Calculations on orthorhombic Zn3Ir2Ni (Cmmm) with r²SCAN yield a stiffness matrix element C44 of 126 GPa, a stiffness matrix element C55 of 133 GPa and a stiffness matrix element C66 of 49.7 GPa. Calculations on cubic GaZnRhNi (F-43m) with r²SCAN yield an E_form of -0.48 eV atom⁻¹. Calculations on RuPt4NiSi4 (Amm2) (+1% uniaxial strain along [100], other dimensions held) with GGA-PBEsol yield an electronic DOS in a window of about ±0.2 eV centered on the Fermi energy of 0.480 states/eV per atom, a strain energy Es of 1.583 meV per atom and a uniaxial stress (+ tensile, − compressive) of 3.468 GPa. Calculations on HfZr4WN6 (P3m1) with GGA-PBEsol yield an electronic DOS in a window of about ±0.4 eV centered on the Fermi energy of 0.352 states/eV per atom, a Hill shear modulus of 152.5 GPa, a Young's modulus E in the Hill approximation of 387.4 GPa, a C11 of 508.3 GPa, a C12 of 169.9 GPa and a C13 of 163.8 GPa. Calculations on N vacancy in C7H7NO6Sr (P-1) (in equilibrium with the phases into which the crystal would decompose) with r2SCAN+rVV10 with HSE06 band edges yield a defect formation energy at mid-gap of 1.36 eV. Calculations on monoclinic DyK3As2S8 (C2/c) with r2SCAN+rVV10 (remark: 4f levels left out) yield an energy above the hull (EAH) of 0.0 meV per atom and a calculated density of 3.06 g/cm³. With r2SCAN+rVV10, we obtain for Cs2HgF (C2/m) a first-neighbor distance r(Cs–F) of 2.82 angstrom and a shortest Hg–Hg distance of 2.94 angstrom. Calculations on a Li atom occupying a Zn lattice site in tetragonal ordered Cd0.75Zn0.25Te (I-42m) (growth conditions most conducive to defect formation) with r2SCAN+rVV10 with HSE06 band edges yield a defect formation energy at mid-gap of 0.11 eV. With r2SCAN+rVV10, we obtain for triclinic C22H16Cl2N6O4 (P-1) an electron effective mass me* along the a direction of 6.8 m_e. With r²SCAN, we obtain for Mg7Al10 (R-3m) an average Bader charge of Mg of 1.44 e and an average Bader charge of Al of -1.01 e. With r²SCAN, we obtain for cubic double perovskite TaScBa2O6 an E_form of -3.54 eV atom⁻¹. Calculations on hexagonal Al6ZrHf2 (P6/mmm) with LDA yield an electronic DOS in a window of about ±0.2 eV centered on the Fermi energy of 0.464 states/eV per atom. Calculations on Ba3P2Se8 (P-3m1) with r2SCAN+rVV10 yield a stiffness matrix element C11 of 58.6 GPa, a stiffness matrix element C12 of 28.4 GPa, a stiffness matrix element C13 of 13.7 GPa, a stiffness matrix element C33 of 91.2 GPa, a stiffness matrix element C44 of 14.6 GPa and a stiffness matrix element C14 of 0.2 GPa. Calculations on hexagonal Sn3Rh2RuMg3 (P-62m) with r²SCAN yield a 4d orbital population per Ru atom (occupied states) of 7.7, an EF-referenced center of mass of the occupied Ru 4d partial DOS of -2.26 eV, a 4d orbital population per Rh atom (occupied states) of 8.7, an EF-referenced center of mass of the occupied Rh 4d partial DOS of -2.15 eV, a 5s orbital population per Sn atom (occupied states) of 1.5 and an EF-referenced center of mass of the occupied Sn 5s partial DOS of -7.89 eV. With r2SCAN+rVV10, we obtain for monoclinic PuCs2I2Cl4 (C2/m) a magnitude of the Pu spin magnetic moment with spin-orbit coupling of 3.73 Bohr magnetons. With r2SCAN+rVV10, we obtain for rhombohedral RhAc2 (R-3m) an average Bader volume of Ac of 37.5 Å3 and an average Bader volume of Rh of 33.2 Å3. Calculations on cubic AgAuSrBa (F-43m) with MS2 yield an E_form of -0.37 eV atom⁻¹. Calculations on cubic U3PaTl4O12 (Im-3m) with HSE yield a largest sphere-integrated U moment magnitude of 0.90 Bohr magnetons. Calculations on orthorhombic HfPd2Ge (Cmcm) with r²SCAN yield an interband ε2 at 3 eV of 14 and an interband ε2 at 5 eV of 8.4. With r²SCAN, we obtain for orthorhombic Pd5TiSc2 (Pbam) a 3d orbital population per Sc atom (occupied states) of 1.7, an EF-referenced center of mass of the occupied Sc 3d partial DOS of -2.87 eV, a 3d orbital population per Ti atom (occupied states) of 2.7, an EF-referenced center of mass of the occupied Ti 3d partial DOS of -2.29 eV, a 4d orbital population per Pd atom (occupied states) of 9.3 and an EF-referenced center of mass of the occupied Pd 4d partial DOS of -3.62 eV. Calculations on electrons in tetragonal YNbO4 (I41/a) with r2SCAN with spin–orbit coupling yield a maximum PF/τ at 300 K of 19 ×10¹⁰ W/(m K² s), a maximum PF/τ at 600 K of 33 ×10¹⁰ W/(m K² s) and a maximum PF/τ at 900 K of 36 ×10¹⁰ W/(m K² s). With r2SCAN+rVV10 shifted to the HSE06 gap, we obtain for orthorhombic AlLa3S6 (Cmc2_1) a long-wavelength index of refraction of 2.35, a high-frequency dielectric constant of 5.53, a real refractive index (589 nm) of 2.47, a zero-frequency electronic birefringence Δn(0) of 0.040, a refractive-index anisotropy at 589 nm of 0.053 and an Abbe no. of 15. With r2SCAN+U, we obtain for TlGdW2O8 (C2/c) a bulk modulus B0 of 104 GPa. With r2SCAN with spin–orbit coupling, we obtain for conduction-band electrons in tetragonal BeAg2GeS4 (I-4) a thermopower S with 1e+18 carriers/cm³ at 300 K of -314 μV/K, a thermopower S with 1e+19 carriers/cm³ at 300 K of -139 μV/K, a thermopower S with 1e+20 carriers/cm³ at 300 K of -74 μV/K and a thermopower S with 1e+21 carriers/cm³ at 300 K of -31 μV/K. Calculations on orthorhombic Ca3SeC3 (Cmmm) (+1.5% axial strain along [010] at fixed cross-section) with HSE yield a nearest-neighbor distance averaged over all atoms of 2.010 angstrom, a minimum distance from Se to its nearest neighbors of 2.775 angstrom and a longest Se–neighbour distance in the first coordination sphere of 3.008 angstrom. With GGA-PBEsol, we obtain for a Cu atom occupying a Mg lattice site in orthorhombic La2MgO4 (Cmce) (on 1 of 4 sublattice sites) a M_tot per cell of 1 Bohr magnetons and a maximum atom-resolved spin moment of 0.597 Bohr magnetons. With r2SCAN+U and HSE06, we obtain for rhombohedral SrNiSe2O8 (R-3) a high-frequency dielectric constant of 3.14, an ionic dielectric constant ε_ion of 7.01, a RI of 1.77, a n_max − n_min of 0.049, a normal-incidence reflectance below the band gap of 0.077 and an electronic polarisability of 15.1 Å³ per formula unit. Calculations on cubic SnCoSb (F-43m) with r²SCAN (remark: metallic, and in good metals electrons carry most of the heat) yield a B/G ratio of 3.88, a speed of longitudinal sound waves of 4.10 km/s, a sound velocity vT (shear mode) of 1.79 km/s, a Debye velocity of 2.02 km/s, a Debye temperature of 223 K and a minimum phonon thermal conductivity of 0.59 W/m-K. Calculations on tetragonal HgMg5O6 (P4/mmm) with r²SCAN yield a volume of 10.5 Å³/atom. Calculations on a vacancy of Si next to interstitial O in zinc-blende SiGe (F-43m) (an ordered alloy) with HSE (remark: v_Si–O_i(0) can rearrange into a lower defect) yield a total magnetization for charge state q = 0 of 0 Bohr magnetons. Calculations on cubic MnZn3Se4 (P-43m) with r²SCAN yield an antiferromagnetic-to-paramagnetic transition temperature of 9.8 K, a mean-field ordering temperature of 21 K, a paramagnetic Curie temperature θp of -62 K, a bandwidth of the spin-wave dispersion of 4.0 meV, a speed of the fastest magnons of 3.4 km/s and a lowest magnon velocity of 0.87 km/s. Calculations on tetragonal Ni3Ti2 (I4/mmm) with HSEsol yield a calculated energy gap of 0.00 eV.